Calculated properties

Sr3ZrSn2O9 (Pmm2)
functional: PBEsol
cell volume V (15 atoms): 204.3 Å³